{"compound": "In4PSb3", "space_group": "R3m", "method": "PET-OMat-S (machine-learned potential)", "conventional cell volume (hexagonal axes) [Å³]": 814.6, "number of atoms in the cell": 24}
{"compound": "Ti3Co", "space_group": "Cmcm", "method": "PBE", "unit cell volume [Å³]": 247.5, "number of formula units Z": 4}
{"compound": "Mg3ZnTe4", "space_group": "Pmm2", "method": "HSE06", "cell volume (8 atoms) [Å³]": 260.3}
{"compound": "PtIn3", "space_group": "I4/mmm", "method": "PET-OMat-S (machine-learned potential)", "volume of the unit cell [Å³]": 175.2, "number of atoms in the cell": 8}
{"compound": "Ca2LaCu6", "space_group": "P6/mmm", "method": "r²SCAN", "unit cell volume (Z = 1) [Å³]": 179.4}
{"compound": "Hf3ZnN", "space_group": "Cmcm", "method": "r²SCAN", "unit cell volume [Å³]": 326.0, "number of atoms in the cell": 20}
{"compound": "Ti2NiSi2", "space_group": "Immm", "method": "r²SCAN", "volume of the conventional unit cell [Å³]": 137.9, "number of formula units Z": 2}
{"compound": "NaAsCO", "space_group": "R3m", "method": "PBEsol", "cell volume (hexagonal axes) [Å³]": 360.9, "number of formula units Z": 3, "volume per atom [Å³]": 30.07}